Compound	Space group	Method	Remark	Result
Cl6LiTiTl2	P-3m1, No. 164	HSE06	another spin order may be lower	net magnetic moment 1.0 μB per formula unit
Ag2As2Ba4SSe	P-3m1, No. 164	r2SCAN+rVV10	-	total spin moment per formula unit 0.00 μB
trilithium niobate	C2/m, No. 12	r²SCAN	-	magnetic moment 0.00 μB per formula unit
F6FeKPd	Pmma, No. 51	HSE06	-	total magnetic moment per formula unit 0.00 μB
Cu2Ni3Mo2O10	R-3m	r2SCAN+U	-	total magnetization per formula unit 0.00 μB
Sr13Bi6O4	P4/mmm	r²SCAN	-	magnetic moment 0.00 μB per formula unit
iron metagermanate	P-1, No. 2	r2SCAN+U	-	net moment 0.00 μB/formula unit
CdCoS2	Pna21, No. 33	r2SCAN+rVV10	-	net moment per formula unit 0.00 μB
Mn2O8Si2Sr	P1, No. 1	r²SCAN	another spin order may be lower	total spin moment 8.00 μB/formula unit
O4PtV	I41md, No. 109	PBEsol	not the ground state	total magnetic moment 0.00 μB per formula unit
TbAgTe2	P-421m	PBEsol	-	total spin moment per formula unit 0.00 μB
HoIr	Pm-3m, No. 221	r2SCAN+D3	in its own antiferromagnetic order; 4f moments left out	total spin moment 0.00 μB/formula unit